Calculated properties

When IrCuAl6 (P-6m2) is calculated with DFT-PBE, the volume of the unit cell (Z = 1) is 125.1 Å³. When Ag2TeI4 (No. 87) is calculated with r²SCAN+D3(BJ)-ATM, the cell volume (14 atoms) is 499.9 Å³.